Compound & Symmetry & Method & Result \\
\hline
C$_{5}$Ta$_{4}$V & No. 139 & DFT (r2SCAN) & unit cell volume (20 atoms) 216.2 Å³; volume per atom 10.81 Å³ \\
KLa12Sn2MoO24 & R-3 & DFT (r2SCAN) & unit cell volume (hexagonal axes, Z = 3) 2057 Å³; volume per atom 17.14 Å³ \\
GaIn$_{3}$P$_{2}$Sb$_{2}$ & No. 12 & DFT-LDA & unit cell volume 357.3 Å³; number of formula units Z 2 \\
zinc-blende GaAs & F-43m & DFT (PBE) & unit cell volume (Z = 4) 189.8 Å³ \\
Al$_{5}$NbNiTi & No. 3 & PET-OMat-S (machine-learned potential) & unit cell volume 122.8 Å³; number of atoms in the cell 8 \\
V3Ru3Ir2 & Cmmm & DFT (r2SCAN) & unit cell volume (Z = 2) 217.8 Å³ \\
Zr2Ge2SeO & P4mm & DFT (PBE) & unit cell volume (6 atoms) 104.5 Å³; volume per atom 17.42 Å³ \\
potassium cuprate(III) & No. 47 & DFT (r2SCAN) & unit cell volume 56.12 Å³; number of atoms in the cell 4 \\
Ba$_{2}$MgSr & No. 123 & rMS-RPBEl & unit cell volume 216.3 Å³; number of atoms in the cell 4 \\
TaON & Pnma & DFT (r2SCAN) & unit cell volume (Z = 4) 109.8 Å³; volume per atom 9.150 Å³ \\
Ga$_{2}$IrLi & No. 225 & DFT (PBEsol) & unit cell volume 217.5 Å³; number of atoms in the cell 16; volume per atom 13.59 Å³ \\
Sr2HfZrO6 & P4/mmm & vdW-DF-C09 & unit cell volume 139.6 Å³; number of atoms in the cell 10 \\
BaB6 & Pm-3m & PBE+D3 & unit cell volume (Z = 1) 76.09 Å³; volume per atom 10.87 Å³ \\
AuCuSn & No. 44 & DFT (r2SCAN) & unit cell volume (Z = 2) 116.1 Å³; volume per atom 19.35 Å³ \\
BiCrO$_{4}$ & No. 13 & r2SCAN+U+rVV10 & unit cell volume (Z = 4) 346.1 Å³ \\
Bi$_{2}$C$_{2}$O$_{13}$Rb$_{4}$Si$_{2}$ & No. 148 & r2SCAN+rVV10 & unit cell volume (hexagonal axes, 69 atoms) 1090 Å³; volume per atom 15.79 Å³ \\
HfZrTiSiO8 & I-4 & DFT (r2SCAN) & unit cell volume (24 atoms) 245.5 Å³ \\
CsYHgSe3 & Cmcm & HSE06+D3 & unit cell volume (Z = 4) 709.2 Å³ \\
Br$_{4}$CuHgLi & No. 82 & DFT (r2SCAN) & unit cell volume (Z = 2) 399.8 Å³; volume per atom 28.56 Å³ \\
C$_{3}$HfSiTi$_{3}$ & No. 160 & MACE-MPA-0 (machine-learned potential) & unit cell volume (hexagonal axes, 24 atoms) 297.6 Å³ \\
As$_{2}$BK$_{3}$ & No. 15 & WC & unit cell volume (Z = 4) 723.8 Å³ \\
ferroelectric LiNbO3 & R3c & DFT (r2SCAN) & unit cell volume (hexagonal axes) 323.6 Å³; number of atoms in the cell 30 \\
α-yttrium sulfide fluoride & No. 129 & optB86b-vdW & unit cell volume (6 atoms) 96.48 Å³; volume per atom 16.08 Å³ \\
TiS2 & R-3m & r2SCAN+rVV10 & unit cell volume (hexagonal axes) 179.3 Å³; number of atoms in the cell 9 \\
PRbSe$_{6}$ & No. 29 & optB86b-vdW & unit cell volume (32 atoms) 906.2 Å³ \\
HfIr$_{2}$ & No. 65 & DFT (r2SCAN) & unit cell volume 191.6 Å³; number of atoms in the cell 12 \\
NbNi$_{2}$Sn$_{2}$Y & No. 160 & DFT (PBEsol) & unit cell volume (hexagonal axes) 341.8 Å³; number of atoms in the cell 18 \\
AlGa$_{6}$Y$_{2}$ & No. 164 & DFT (r2SCAN) & unit cell volume 169.4 Å³; number of formula units Z 1; volume per atom 18.82 Å³ \\
Sr3PbGa2Ta2O12 & R-3 & DFT (r2SCAN) & unit cell volume (hexagonal axes, Z = 6) 1480 Å³ \\
chromium mononitride & No. 87 & DFT (PBEsol) & unit cell volume 172.1 Å³; number of formula units Z 8 \\
CsLaS$_{2}$ & No. 166 & DFT (PBEsol) & unit cell volume (hexagonal axes) 378.2 Å³; number of atoms in the cell 12 \\
MgS$_{3}$Zn$_{2}$ & No. 44 & DFT (PBEsol) & unit cell volume (12 atoms) 243.6 Å³ \\